{"compound": "Ni(C2H8N2)(C2O4)", "space_group": "C2/m", "method": "r²SCAN+rVV10", "Ni quadrupolar coupling constant CQ (absolute value) [MHz]": 21.4, "highest Ni NQR frequency [MHz]": 10.7, "main component Vzz of the EFG tensor at O [×10²¹ V/m²]": -10.7, "ηQ(O)": 0.67, "O quadrupolar coupling constant CQ (absolute value) [MHz]": 6.64, "highest O NQR frequency [MHz]": 1.85}
{"compound": "Ta4GeSiC2", "space_group": "P-6m2", "method": "DFT (r2SCAN)", "imaginary dielectric function ε2 (interband only) at 3 eV": 18, "imaginary dielectric function ε2 (interband only) at 5 eV": 11}
{"compound": "digallium trisulfide (Ga2S3)", "space_group": "Imm2", "method": "DFT (PBEsol)", "minimum optical phonon frequency ω_min at the Γ point (imaginary modes negative) [1/cm]": 77.45}
{"compound": "Ga4ZnCu", "space_group": "I4/mcm", "method": "DFT (r2SCAN)", "root-mean-square band velocity at EF [10⁵ m/s]": 10.80, "plasma frequency for light polarized along a [eV]": 6.26, "unscreened plasma frequency along b [eV]": 6.26, "c-axis plasma frequency [eV]": 7.62}
{"compound": "Sr3RuO6", "space_group": "P21/c", "method": "DFT (r2SCAN)", "main component Vzz of the EFG tensor at Ru [×10²¹ V/m²]": -9.79, "ηQ(Ru)": 0.07, "Ru quadrupolar coupling constant CQ (absolute value) [MHz]": 109, "highest Ru NQR frequency [MHz]": 32.6}
{"compound": "PdHf2N", "space_group": "Cmcm", "method": "DFT (r2SCAN)", "volume [Å3/atom]": 15}
{"compound": "ZrSr6O8", "space_group": "Fm-3m", "method": "DFT (r2SCAN)", "bulk modulus [GPa]": 92.9}
{"compound": "NbTi2Si2", "space_group": "P4/mbm", "method": "DFT (PBEsol)", "minimum optical phonon frequency ω_min at the Γ point (imaginary modes negative) [1/cm]": 119.0, "ab-plane electron-phonon resistivity at 300 K [uOhm cm]": 18.55, "phonon-limited resistivity along the c axis at 300 K [uOhm cm]": 12.47, "EPC constant λ": 0.193, "electron mean free path (EMFP) at 300 K [nm]": 10.92}